formula, symmetry, method, energy separation ΔE to the next valence band [eV]
BaTiF₆, "Fm3̄m, #225", r2SCAN meta-GGA, 0.00
C₁₁H₁₆ClNO₂, "P1̄, #2", r2SCAN+rVV10, 0.01
Rb₂KScBr₆, "C2/m, #12", r2SCAN+rVV10, 0.01